{"compound": "IrCaBN", "space_group": "P4/nmm", "method": "DFT-r2SCAN", "computed bandgap energy [eV]": 0.00}